First-principles data

Formula; Space group; Theory; Vibrational free energy (50 K) [meV/atom]; Vibrational free energy (100 K) [meV/atom]; Vibrational free energy (200 K) [meV/atom]; Vibrational free energy (298 K) [meV/atom]; Vibrational free energy (600 K) [meV/atom]; Vibrational free energy (1000 K) [meV/atom]
ullmannite-type PdSbS; -; r²SCAN; 30; 26; 7; -23; -158; -397
CaCuF5; C2/c; r²SCAN; 51; 49; 37; 15; -88; -283
Cu2CdGeSe2S2; C2; r²SCAN; 31; 26; 5; -27; -167; -411
1T-cobalt ditelluride; -; r²SCAN+rVV10; 26; 21; -2; -36; -184; -439
1H-CaAlSi; -; r²SCAN; 41; 38; 23; -2; -119; -333
BaLaAgTe2Se; Cmcm; r²SCAN+rVV10; 17; 9; -22; -64; -238; -529
GdLu7O12; I2_12_12_1; r²SCAN; 57; 55; 44; 25; -71; -255
NiPd2Te2; Ibam; r²SCAN; 22; 16; -10; -47; -206; -475
CuWO4; P-1; r²SCAN; 71; 69; 59; 42; -46; -217
NaCl-type sodium bromide; -; r²SCAN+rVV10; 21; 15; -11; -49; -208; -479
RhSn2; Cmce; r²SCAN; 23; 18; -5; -40; -190; -450
Sc3RhO6; R-3; r²SCAN; 71; 70; 64; 50; -25; -180
LiMn4O8; P2_12_12_1; r²SCAN+U; 79; 78; 73; 62; -5; -149
KLi2BO3; Pnma; r²SCAN; 87; 85; 75; 60; -21; -180
TlBr (thallium monobromide); Cmcm; r²SCAN+rVV10; 7; -6; -49; -105; -320; -666
cubic perovskite BaNbO3; Pm-3m; r²SCAN; 57; 55; 45; 26; -68; -251